Simulation summary

Calculations on Pt<sub>2</sub>WV (space group Cmmm, No. 65) with r²SCAN yield a field gradient Vzz (W) of -7.58 ×10²¹ V/m².

Calculations on Al<sub>16</sub>Co<sub>3</sub>Zr<sub>4</sub> (space group P4/mmm, No. 123) with r²SCAN yield a field gradient Vzz (Zr) of 3.34 ×10²¹ V/m², a field gradient's asymmetry (Zr) of 0.08, a quadrupole coupling size (Zr) of 14.2 MHz and a highest NQR line (Zr) of 4.26 MHz.